DFT results

1. anti-K2NiF4-type K₄OBr₂: GGA-PBE volume of the unit cell (Z = 2) 458.2 Å³, volume per atom 32.73 Å³
2. Mg₅Si (P4/nmm, tetragonal): r²SCAN volume of the unit cell 528.5 Å³, number of atoms in the cell 24
3. Fe₂Pd₃ (Cmcm, orthorhombic): r²SCAN volume of the unit cell 283.4 Å³, number of formula units Z 4, volume per atom 14.17 Å³
4. Al₁₀SiO₁₇ (P6₃mc, hexagonal): HSE volume of the unit cell 601.4 Å³, number of formula units Z 2, volume per atom 10.74 Å³
5. Co₂NiPtGe₂Si₂ (P4mm, tetragonal): GGA-PBEsol volume of the unit cell (8 atoms) 101.1 Å³, volume per atom 12.64 Å³
6. OsSb2 (Pnnm): OFR2 volume of the unit cell 128.1 Å³, number of atoms in the cell 6
7. Xe (Fm-3m): rVV10 volume of the unit cell 217.6 Å³, number of atoms in the cell 4
8. Sr₂TiSnO₆ (I4/m, tetragonal): r²SCAN volume of the unit cell 251.5 Å³, number of formula units Z 2
9. CuGaCl₄ (I4̄, tetragonal): Hartree-Fock volume of the unit cell 428.9 Å³, number of formula units Z 2
10. Hf5CoIn3 (I4mm): r²SCAN volume of the unit cell 366.5 Å³, number of atoms in the cell 18
11. Mo₂Sn₂Se₇S (Pm, monoclinic): r2SCAN+rVV10 volume of the unit cell 279.9 Å³, number of formula units Z 1
12. Mo2RuNiSi2 (F-43m): GGA-PBEsol volume of the unit cell 1444 Å³, number of formula units Z 16
13. Ba₂Al₃InSe₄Te₄ (Pm, monoclinic): r2SCAN+D3(BJ)-ATM volume of the unit cell 462.0 Å³, number of formula units Z 1
14. InC₂ (P3̄, trigonal): r2SCAN+rVV10 volume of the unit cell 1100 Å³, number of formula units Z 24
15. TaNiCoCu3 (R3m): r2SCAN+rVV10 volume of the unit cell (hexagonal axes) 214.8 Å³, number of formula units Z 3
16. TiPt₂S₃Se₃ (P3m1, trigonal): r2SCAN+D3(BJ) volume of the unit cell 182.6 Å³, number of atoms in the cell 9, volume per atom 20.29 Å³